According to r2SCAN meta-GGA, PdAgZn₅ (Imma) has a ħω_p of 5.78 eV, a v_F,rms of 8.41 ×10⁵ m/s, a resistivity–mean free path product (ρλ) of 13.4 ×10⁻¹⁶ Ω m², a smallest principal plasma frequency of 5.02 eV, a max. plasma freq. of 6.37 eV and a resistivity–mean free path product along the best axis of 11.3 ×10⁻¹⁶ Ω m².
According to r2SCAN meta-GGA, Y₄Rh₂Pd (R-3m) has a L* of 77, an a* (CIELAB colour) of 0.00, a color parameter b* of 13 and a C*_ab of 13.
At the r2SCAN meta-GGA level, HfFe₄Rh (F-43m) shows a magnetic moment of 1.8 μ_B/atom.
According to r2SCAN meta-GGA, MnRh2Ga3 (P4/mmm) has a stiffness coefficient c11 of 250 GPa, a stiffness coefficient c12 of 82.6 GPa, a stiffness coefficient c13 of 128 GPa, a stiffness coefficient c33 of 182 GPa, a stiffness coefficient c44 of 82.6 GPa and a stiffness coefficient c66 of 75.5 GPa.
According to r2SCAN+rVV10, Ba₂In₂As₂P (C2/m) has an In–P nearest-neighbor distance of 2.58 Å, an In–As nearest-neighbor distance of 2.66 Å and a Ba–P nearest-neighbor distance of 3.20 Å.
At the r2SCAN meta-GGA level, Fe₃Ir (Fm-3m) shows an imaginary part of the interband dielectric function at 3 eV of 15 and an imaginary part of the interband dielectric function at 5 eV of 7.1.
At the r2SCAN+rVV10 level, VP2S6 (P1) (at 600 K) shows a phonon frequency below which 50% of the heat is carried for a grain size of 100 nm of 63 cm^-1 and a phonon frequency below which 90% of the heat is carried for a grain size of 100 nm of 122 cm^-1.
At the r2SCAN+rVV10 level, the CuAu (101)–Sr-terminated SrZrO₃ (010) (orthorhombic perovskite type) interface (remark: this method failed a lab check: a work of adhesion's change between two substrates) shows an interfacial work of separation of 0.91 J/m2, a W_adh (upper limit 2 × metal surface energy) of 0.91 J/m2 and a contact angle θ of 111 deg.
At the HSE06 hybrid DFT level, Ge₄SnTe₅ (R-3m) shows a calculated minimum direct band gap of 0.329 eV.
According to DFT (PBEsol), Zn₃S₂Se (P6₃mc) (remark: without LO-TO splitting) has a highest phonon wavenumber at q = 0 (without LO–TO splitting) of 336 cm^-1.
According to HSE06+SOC, valence-band holes in Ca₂ZrTiGe₂O₁₀ (P-1) has a thermoelectric power (TEP) at room temperature with doping of 1e+18 per cubic centimetre of 669 μV K⁻¹, a thermoelectric power (TEP) at room temperature with doping of 1e+19 per cubic centimetre of 471 μV K⁻¹, a thermoelectric power (TEP) at room temperature with doping of 1e+20 per cubic centimetre of 275 μV K⁻¹ and a thermoelectric power (TEP) at room temperature with doping of 1e+21 per cubic centimetre of 104 μV K⁻¹.
According to r2SCAN meta-GGA, YBiIrO₆ (P-31c) has an energy above the hull (EAH) of 85 meV atom⁻¹, a crystal binding energy relative to isolated atoms of 5.10 eV per atom, a density of 7.78 g/cm³ and a formation energy with SOC of -1.660 eV per atom.
At the r2SCAN meta-GGA level, CoRh2Al8 (Immm) shows a reflectance dip wavelength of 550 nm and a reflectance at the dip of 46 %.
According to r2SCAN meta-GGA, SrCaYBiO₆ (P-1) has a bulk-to-shear modulus ratio of 1.92, a speed of sound (longitudinal) of 6.08 km/s, a transverse wave speed c_T of 3.37 km/s, an average speed of sound of 3.75 km/s, a θ_Debye of 460 K and a lower limit of lattice thermal conductivity of 1.2 W/(m K).
According to r2SCAN+rVV10, the cubic CsCl (100)/cubic GaAs (100) interface, fit 2 has a shortest interatomic distance across the interface of 2.57 Å and an interfacial dipole energy of -0.721 eV.
At the HSE06+BSE level, tetragonal CHN (at 1 GPa) shows an E_b (lowest direct exciton) of 4.112 eV, an energy of the first bright exciton of 5.326 eV and an index of refraction at 589 nm (excitons included) of 1.662.